DFT results

## In2BiAs (space group I-42d, tetragonal)
r2SCAN+rVV10 results
avg. Bader vol. (In): 26.7 Å³
avg. Bader vol. (Bi): 43.2 Å³
avg. Bader vol. (As): 33.8 Å³

## TlMnAlF6 (space group Imma)
r2SCAN+U results
avg. Bader vol. (Tl): 32.8 Å³
avg. Bader vol. (Mn): 9.9 Å³
avg. Bader vol. (Al): 3.0 Å³
avg. Bader vol. (F): 14.3 Å³

## RbCuInF6 (space group Imma, orthorhombic)
r2SCAN+U results
avg. Bader vol. (Rb): 28.9 Å³
avg. Bader vol. (Cu): 8.7 Å³
avg. Bader vol. (In): 11.2 Å³
avg. Bader vol. (F): 15.6 Å³

## AgRh2S4 (space group Fd-3m)
r²SCAN results
avg. Bader vol. (Ag): 21.1 Å³
avg. Bader vol. (Rh): 14.1 Å³
avg. Bader vol. (S): 19.8 Å³

## Na4ScIn3S8 (space group R-3m)
r²SCAN results
avg. Bader vol. (Na): 9.2 Å³
avg. Bader vol. (Sc): 10.2 Å³
avg. Bader vol. (In): 14.9 Å³
avg. Bader vol. (S): 30.1 Å³

## Zr2TiNi3PdAs4 (space group Pm, monoclinic)
r²SCAN results
avg. Bader vol. (Zr): 13.7 Å³
avg. Bader vol. (Ti): 10.7 Å³
avg. Bader vol. (Ni): 13.0 Å³
avg. Bader vol. (Pd): 18.9 Å³
avg. Bader vol. (As): 20.7 Å³

## ScGeTe (space group P4/nmm, tetragonal)
r²SCAN results
avg. Bader vol. (Sc): 11.5 Å³
avg. Bader vol. (Ge): 22.6 Å³
avg. Bader vol. (Te): 32.8 Å³

## WH2Br6 (space group C2/c)
r2SCAN+U+rVV10 results
avg. Bader vol. (W): 14.6 Å³
avg. Bader vol. (H): 5.4 Å³
avg. Bader vol. (Br): 35.4 Å³